Computed values

As3Au3CuNb (Cm) was studied in PET-MAD, harmonic, on a structure that the potential relaxed and DFT didn't, where its edge ratio ν_high/ν_low of the lowest-lying vibrational band gap predicted by an ML potential (1 for a gapless spectrum) equals 1, its zero-point energy from a machine-learned potential equals 24.5 meV atom⁻¹ and its vibrational entropy at 298 K from a machine-learning potential equals 322.4 J/(mol K). Within a learned potential, harmonic, on a structure that the potential relaxed and DFT didn't, tetragonal NiO6Sr2W is found to have an edge ratio ν_high/ν_low of the lowest-lying vibrational band gap predicted by an ML potential (1 for a gapless spectrum) of 1.24, a zero-point energy from a machine-learned potential of 61.0 meV atom⁻¹ and a vibrational entropy at 298 K from a machine-learning potential of 224 J/(mol K). Au4S3Sr (R-3c) was studied in PET-MAD, harmonic, on a structure that the potential relaxed and DFT didn't, where its edge ratio ν_high/ν_low of the lowest-lying vibrational band gap predicted by an ML potential (1 for a gapless spectrum) equals 1.57, its zero-point energy from a machine-learned potential equals 28.9 meV atom⁻¹ and its vibrational entropy at 298 K from a machine-learning potential equals 327.2 J/(mol K). Within PET-MAD, harmonic, on a structure that the potential relaxed and DFT didn't, InBS3 (P61) is found to have an edge ratio ν_high/ν_low of the lowest-lying vibrational band gap predicted by an ML potential (1 for a gapless spectrum) of 1.09, a zero-point energy from a machine-learned potential of 57.1 meV atom⁻¹ and a vibrational entropy at 298 K from a machine-learning potential of 118.0 J/(mol K). Within a learned potential, harmonic, on a structure that the potential relaxed and DFT didn't, 3R-CaGe2 is found to have an edge ratio ν_high/ν_low of the lowest-lying vibrational band gap predicted by an ML potential (1 for a gapless spectrum) of 1, a zero-point energy from a machine-learned potential of 30.9 meV atom⁻¹ and a vibrational entropy at 298 K from a machine-learning potential of 99.3 J/(mol K). Within PET-MAD, harmonic, on a structure that the potential relaxed and DFT didn't, MoN3Y2 (C2/m) is found to have an edge ratio ν_high/ν_low of the lowest-lying vibrational band gap predicted by an ML potential (1 for a gapless spectrum) of 1.06, a zero-point energy from a machine-learned potential of 58.0 meV atom⁻¹ and a vibrational entropy at 298 K from a machine-learning potential of 129.0 J/(mol K). Within PET-MAD, harmonic, on a structure that the potential relaxed and DFT didn't, N4Sc2Zn3 (P63/mmc) is found to have an edge ratio ν_high/ν_low of the lowest-lying vibrational band gap predicted by an ML potential (1 for a gapless spectrum) of 1.03, a zero-point energy from a machine-learned potential of 61.4 meV atom⁻¹ and a vibrational entropy at 298 K from a machine-learning potential of 183.6 J/(mol K). Within PET-MAD, harmonic, on a structure that the potential relaxed and DFT didn't, CN2OZn2 (Pmn21) is found to have an edge ratio ν_high/ν_low of the lowest-lying vibrational band gap predicted by an ML potential (1 for a gapless spectrum) of 1.13, a zero-point energy from a machine-learned potential of 89.2 meV atom⁻¹ and a vibrational entropy at 298 K from a machine-learning potential of 116.4 J/(mol K).